First-principles data

With r2SCAN, we obtain for CsCl-type AlGd (space group Pm-3m) an interband ε_2 at 3 eV of 15 and an interband ε_2 at 5 eV of 4.7. With r2SCAN, we obtain for V7Ti5 (space group P-3m1) a d ln M/d ln V of 5.11. Calculations on cochromite (cobalt chromite) with r2SCAN+U yield a magnetic moment per atom of 0.43 Bohr magnetons per atom. Measurements on it find a saturation moment per atom of 0.0257 μB (spinel). With r2SCAN, we obtain for Au9CuMg2 (space group P4/mmm) (remark: metallic, and in good metals electrons carry most of the heat) a bulk modulus divided by modulus of rigidity of 5.46, a compressional wave velocity of 3.30 km/s, a transverse acoustic velocity of 1.27 km/s, an average speed of sound of 1.44 km/s, a Debye temperature of 167 K and a minimum lattice thermal conductivity of 0.49 W/m·K. With r2SCAN+U, we obtain for gamma-manganese oxyhydroxide a specific heat at constant volume at 298 K of 0.671 J/g·K. Calculations on LiCa2SrN (space group P4/mmm) (using the SrCa2AgN cell parameters) with LAK yield a DOS near E_F (about ±0.2 eV) of 0.642 states/eV per atom. With r2SCAN, we obtain for antifluorite diiridium phosphide a mean Ir Bader volume of 16.3 Å3 and a mean P Bader volume of 10.2 Å3. Calculations on C9H14N2O7 (space group P21) with r2SCAN+rVV10 yield a convex hull distance ΔE_hull of 199 meV atom⁻¹, a cohesive energy E_c of 4.64 eV/atom and a density of 1.63 g/cm3. Calculations on AgPdBa6 (space group P-31c) with r2SCAN yield an E_f of -0.23 eV/atom. With r2SCAN, we obtain for Pd2BaAs2 (space group P4/mmm) a vibrational free energy at 50 K of 20 meV atom⁻¹, a vibrational free energy at 100 K of 13 meV atom⁻¹, a vibrational free energy at 200 K of -14 meV atom⁻¹, a vibrational free energy at 298 K of -54 meV atom⁻¹, a vibrational free energy at 600 K of -219 meV atom⁻¹ and a vibrational free energy at 1000 K of -497 meV atom⁻¹. With r2SCAN, we obtain for the interface between calcium monosilicide and cadmium telluride (110) a specific interface energy γ_i of -0.87 J/m2. Calculations on Re3Tb2Si5 (space group P4/mnc) with r2SCAN yield an electronic DOS at the Fermi energy of 0.36 per eV per atom. With r2SCAN, we obtain for MnNi4Pd (space group F-43m) a μ_0M_s of 1.07 T and an electron spin polarisation at ε_F of -68 %. With r2SCAN, we obtain for CuPt2Ti (space group I4/mmm) an interband ε_2 at 3 eV of 24 and an interband ε_2 at 5 eV of 6.8. With r2SCAN+rVV10, we obtain for amorphous Ga2O3-doped ZnO (19.8 mol% Ga2O3) (remark: a learned potential made the glass; this method failed its lab check; its conductivities tend to be low) a harmonic Allen-Feldman heat conductivity at 300 K of 0.796 W/m·K and a heat diffusivity at 300 K of 0.297 mm²/s. With AM05, we obtain for La2InSi2 (space group P4/mbm) a DOS near E_F (about ±0.4 eV) of 0.462 states/eV per atom.